At the r²SCAN level, orthorhombic ZrRhSi3 [Cmmm, orthorhombic] shows a calculated bandgap energy of 0.00 eV.